| crystal | space group | method | result |
|---|---|---|---|
| NbRu2Ge | Fm-3m | DFT (r2SCAN) | cell volume V (Z = 4) 234.2 Å³; volume per atom 14.64 Å³ |
| FrAg2CuS2 | C2/m | DFT-PBEsol | cell volume V (12 atoms) 356.7 Å³ |
| Li3CeSb2 | P-3m1 | DFT (r2SCAN) | cell volume V 137.1 Å³; number of formula units Z 1; volume per atom 22.85 Å³ |
| Ta5Co | Cmmm | EAM (force field) | cell volume V 202.5 Å³; number of formula units Z 2 |
| InAl2PAs2 | Imm2 | DFT (r2SCAN) | cell volume V 284.3 Å³; number of formula units Z 2 |
| Tl2Te | C2/c | rev-vdW-DF2 | cell volume V 4462 Å³; number of atoms in the cell 132 |
| Ru2P | P-62m | SevenNet-l3i5 (machine-learned potential) | cell volume V (9 atoms) 121.2 Å³; volume per atom 13.47 Å³ |
| LiBaBi | P-6m2 | r²SCAN+rVV10 | cell volume V (3 atoms) 99.63 Å³; volume per atom 33.21 Å³ |
| CdNiPCl | I-4m2 | MACE-MPA-0 (machine-learned potential) | cell volume V (16 atoms) 325.2 Å³; volume per atom 20.33 Å³ |
| Ti6Ta2CN7 | R-3m | DFT (r2SCAN) | cell volume V (hexagonal axes) 473.8 Å³; number of atoms in the cell 48 |
| SnPbSSe | R3m | MACE-MPA-0 (machine-learned potential) | cell volume V (hexagonal axes, 12 atoms) 331.4 Å³; volume per atom 27.61 Å³ |
| Ag4Ge | P4/nbm | HSEsol | cell volume V (Z = 2) 176.5 Å³ |
| Mo4Ru2NiAl9 | P4mm | HSE12s | cell volume V 229.3 Å³; number of atoms in the cell 16 |
| InP | Immm | DFT-PBE | cell volume V (4 atoms) 85.01 Å³; volume per atom 21.25 Å³ |
| Eu3In2O7 | Cmc2_1 | DFT (r2SCAN) | cell volume V (Z = 4) 684.5 Å³ |
| SrAsH | R3m | DFT (r2SCAN) | cell volume V (hexagonal axes, Z = 3) 201.7 Å³ |
| Mg2Cd3Te5 | I-4m2 | DFT (r2SCAN) | cell volume V 693.1 Å³; number of atoms in the cell 20 |
| Tl2GeF6 | P-3m1 | PET-OMat-S (machine-learned potential) | cell volume V (9 atoms) 155.3 Å³ |
| Li6YLuAs4 | C2/m | DFT (r2SCAN) | cell volume V 411.2 Å³; number of formula units Z 2; volume per atom 17.13 Å³ |
| LiMg2Ag3 | P-3m1 | DFT-PBE | cell volume V (6 atoms) 106.8 Å³ |
| Sn5SSe3Te | R3m | DFT (LDA) | cell volume V (hexagonal axes, 30 atoms) 780.9 Å³; volume per atom 26.03 Å³ |
| Hf2Pt3Zn2 | C2/m | DFT (r2SCAN) | cell volume V (14 atoms) 239.4 Å³; volume per atom 17.10 Å³ |
| CrB-type MnB | - | PET-OMat-S (machine-learned potential) | cell volume V (Z = 4) 66.55 Å³ |
| Ni4CoAl5 | P4/mmm | SevenNet-0 (machine-learned potential) | cell volume V 119.4 Å³; number of atoms in the cell 10 |